Calculated properties

## trigonal MnSrSbO6 (space group P312, trigonal)
r²SCAN+U results
resistivity times mean free path along worst axis: 99.1 ×10⁻¹⁶ Ω m²
spin polarisation of current: 100 %

## rhombohedral Zn8CuCa3 (space group R3m, rhombohedral)
r²SCAN results
resistivity times mean free path along worst axis: 15.2 ×10⁻¹⁶ Ω m²